First-principles data

With r2SCAN, we obtain for Y2InGa [Amm2] a cell volume of 209.0 Å³ and a number of formula units Z of 2.